DFT results

amorphous HfSiO₄/crystalline Hf₃Ti interface, with 4.5 O/nm² at the interface; r2SCAN with HSE06 band edges (remark: a learned potential made the glass; doubtful); φ_Bp 4.923 eV